r²SCAN predicts that La4MgZn5 (P4/mmm) has an unscreened plasma energy of the conduction electrons of 3.61 eV, a lowest bare plasma energy over all polarisations of 2.85 eV, a lowest volume plasmon energy E$_p$ of 11.76 eV, a localized surface plasmon resonance quality factor −ε$_1$/ε$_2$ at 633 nm of 0.59, a total solar absorptance of an opaque surface of 32 % and a T$_{lum}$ (film thickness 10 nm) of 23 %. PBEsol predicts that the Zr$_3$CoC$_3$ (120) surface (Pmmm, #47) has an electron work function of 3.92 eV. r²SCAN+SOC gives Ir$_6$Zn$_3$AlGa$_2$ (Immm, #71) an average volume per atom of 13.6 Å^3/atom. r²SCAN with spin–orbit coupling predicts that ordered CdSiAs$_{0.5}$P$_{1.5}$ (C2, #5) has an undoped electrical conductivity over relaxation time along the best-conducting direction at 900 K of 0.00048 ×10¹⁸ per Ω m s, an undoped conductivity-to-relaxation-time ratio in the second most conductive principal direction at 900 K of 0.00046 ×10¹⁸ per Ω m s and an undoped electrical conductivity normalised by relaxation time τ (third principal axis, 900 K) of 0.00037 ×10¹⁸ per Ω m s. r²SCAN gives La2Ir4PdGe3 (P-4m2) an electric field gradient V$_{zz}$ at La of 4.52 ×10²¹ V/m², an abs(C$_Q$) for La of 22.5 MHz, a highest La NQR frequency of 4.81 MHz, an electric field gradient V$_{zz}$ at Pd of -3.11 ×10²¹ V/m² and a palladium electric field gradient (EFG) asymmetry parameter of 0.00. r²SCAN+rVV10 predicts that La$_4$Sb$_3$Se (P2/c, #13) has an average volume per atom of 33.1 Å^3/atom. r²SCAN+rVV10 shifted to the HSE06 gap predicts that Fr$_2$AgCl$_7$ (I4/mmm, #139) has a calculated energy difference ΔE (absorption onset minus band gap) of 0.08 eV, an E$_{onset}$ (direct absorption, α = 10/μm) of 1.85 eV and a limiting efficiency of a 0.5-micrometre-thick solar cell based on the direct absorption spectrum of 25.8 %. r²SCAN with spin–orbit coupling predicts that K$_3$Na$_2$SnP$_3$ (Cmce, #64) has a SOC-induced valence-band spin splitting of 0.00 meV, a valence-band linear Rashba/Dresselhaus spin-splitting coefficient of 0.00 eV Å, an energy separation of the spin-split conduction bands of 0.00 meV and a spin-splitting strength α in the conduction band of 0.00 eV Å. r²SCAN with spin–orbit coupling gives C$_4$H$_6$N$_4$O$_4$ (P$\bar{1}$, #2) a SOC-induced valence-band spin splitting of 0.00 meV, a valence-band linear Rashba/Dresselhaus spin-splitting coefficient of 0.00 eV Å, an energy separation of the spin-split conduction bands of 0.00 meV and a spin-splitting strength α in the conduction band of 0.00 eV Å. r²SCAN+rVV10 gives ordered YTe$_{0.5}$Se$_{0.125}$S$_{0.375}$ (R$\bar{3}$m, #166) a plasma energy of 2.25 eV, an rms Fermi velocity ⟨v_F²⟩^(1/2) of 4.02 ×10⁵ m/s, a figure of merit ρ$_{0λ}$ of 43.0 ×10⁻¹⁶ Ω m², a ħω_p,min of 1.28 eV, a largest principal plasma frequency of 2.60 eV and a resistivity scaling figure of merit ρλ for the best axis of 33.1 ×10⁻¹⁶ Ω m². r²SCAN+U gives CsMnSn$_3$O$_8$ (P1, #1) an average net Bader charge per Cs atom of 0.87 e, an average net Bader charge per Mn atom of 1.85 e, an average net Bader charge per Sn atom of 2.55 e and an average net Bader charge per O atom of -1.30 e. r²SCAN+rVV10 gives melt-quenched amorphous silicon zirconium oxynitride (Si$_{0.95}$Zr$_{0.05}$O$_{0.633}$N$_{0.911}$) (remark: a learned potential made the glass; this method failed its lab check; its conductivities tend to be low) an Allen–Feldman thermal conductivity κ$_{AF}$ at 300 K of 1.11 W m⁻¹ K⁻¹ and a thermal diffusivity D at T = 300 K of 0.565 mm²/s. r²SCAN predicts that Pd$_4$Ag$_3$ (I4/mmm, #139) has an elastic constant C$_{11}$ of 231 GPa, an elastic constant C$_{12}$ of 78.7 GPa, an elastic constant C$_{13}$ of 127 GPa, an elastic constant C$_{33}$ of 181 GPa, an elastic constant C$_{44}$ of 66.5 GPa and an elastic constant C$_{66}$ of 28.4 GPa. r²SCAN predicts that Ti2Mn2Sn (Cmmm) has a Sn 5p orbital occupancy per atom of 3.2 and a tin 5p band centre (filled states only, Fermi level at zero) of -3.07 eV. HSE06 predicts that ordered SrSe$_{0.25}$S$_{0.5}$Te$_{0.25}$ (Pmmm, #47) (remark: doubtful: two programs disagree under PBEsol) has a calculated energy gap of 2.87 eV. r²SCAN predicts that melt-quenched amorphous Si$_{0.8}$Ca$_{0.2}$O$_{1.8}$ (remark: a learned potential made the glass) has a static relative permittivity of 5.587. r²SCAN+rVV10 predicts that Cs$_2$SiSe$_2$S (C2/m, #12) has a formation energy from the elements of -1.25 eV/atom. r²SCAN predicts that Zr$_3$CSe$_3$ (P2$_1$/m, #11) has a shortest Zr–C distance of 2.30 Å and a shortest Zr–Se distance of 2.64 Å. r²SCAN+rVV10 shifted to the HSE06 gap predicts that C$_4$H$_4$Cl$_4$O$_3$ (P2$_1$/c, #14) has a static index of refraction (electronic only) of 1.66, an electronic dielectric constant of 2.76, a 589 nm refractive index of 1.68, a birefringence in the long-wavelength limit of 0.206, an optical anisotropy Δn (589 nm) of 0.219 and an Abbe number V$_d$ of 56. r²SCAN gives Mg$_2$RuIrSn$_4$ (Amm2, #38) a Ru 4d orbital occupancy per atom of 7.8, a ruthenium 4d band centre (filled states only, Fermi level at zero) of -2.03 eV, an Ir 5d orbital occupancy per atom of 8.3, an iridium 5d band centre (filled states only, Fermi level at zero) of -2.80 eV, a Sn 5s orbital occupancy per atom of 1.4 and a tin 5s band centre (filled states only, Fermi level at zero) of -7.75 eV. r²SCAN predicts that Rh$_2$CuZn$_8$ (Immm, #71) has an unscreened plasma energy of the conduction electrons of 5.32 eV, a lowest bare plasma energy over all polarisations of 3.64 eV, a lowest volume plasmon energy E$_p$ of 13.42 eV, a localized surface plasmon resonance quality factor −ε$_1$/ε$_2$ at 633 nm of 0.65, a total solar absorptance of an opaque surface of 31 % and a T$_{lum}$ (film thickness 10 nm) of 29 %. PET-OMAD-S (machine-learned potential) gives TlAsTe$_2$ (R3m, #160) a formation energy from the elements of -0.10 eV/atom. r²SCAN predicts that YCu$_8$Zn$_3$ (P3m1, #156) has an interband contribution to ε$_2$ at 3 eV of 11 and an interband contribution to ε$_2$ at 5 eV of 6.1. r²SCAN gives ScTi$_2$Zn$_6$ (P6/mmm, #191) a worst-axis resistivity scaling figure of merit ρ$_0$ × λ of 24.7 ×10⁻¹⁶ Ω m². r²SCAN predicts that La$_2$Pd$_4$Sn$_3$Sb (P$\bar{4}$m2, #115) has a ρ of 8.57 g/cm³. r²SCAN gives Ta$_2$Cu (I4/mmm, #139) a L* of 78, an a* of 3, a CIELAB b* of -1 and a chroma (C*$_{ab}$) of 3. r²SCAN gives Ba$_3$Ca$_2$Ag$_3$ (Cmcm, #63) an electric field gradient V$_{zz}$ at Ca of 0.81 ×10²¹ V/m², a calcium electric field gradient (EFG) asymmetry parameter of 0.11, an abs(C$_Q$) for Ca of 0.803 MHz and a highest Ca NQR frequency of 0.172 MHz. r²SCAN+rVV10 gives the Cs$_3$HgCl$_5$ (011) surface (Pnma, #62) (terminated by Cl over Cl and Hg) a mean of the two principal surface stresses (tension positive) of 0.1 N/m. r²SCAN predicts that LaMgAuP$_2$ (P3m1, #156) has a shortest Au–P distance of 2.55 Å, a shortest Mg–P distance of 2.55 Å and a shortest La–P distance of 2.95 Å. HSE06+BSE gives Ra$_2$YBiO$_6$ (C2/m, #12) an electron–hole binding energy of the lowest direct excitonic state of 0.712 eV and a refractive index n at 589 nm with electron-hole interaction of 2.208. HSE06 with spin–orbit coupling gives holes in CdAs2 (I4122) a thermopower S with 1e+18 carriers/cm³ at 300 K of 474 μV K⁻¹, a thermopower S with 1e+19 carriers/cm³ at 300 K of 297 μV K⁻¹, a thermopower S with 1e+20 carriers/cm³ at 300 K of 161 μV K⁻¹ and a thermopower S with 1e+21 carriers/cm³ at 300 K of 42 μV K⁻¹. r²SCAN predicts that CoSnGe (F$\bar{4}$3m, #216) has a ρ of 8.13 g/cm³, an E$_{compound}$ − E$_{competing}$ phases of 145 meV/atom, an atomisation energy per atom of 3.88 eV/atom and a D(E$_F$) of 0.48 per eV per atom.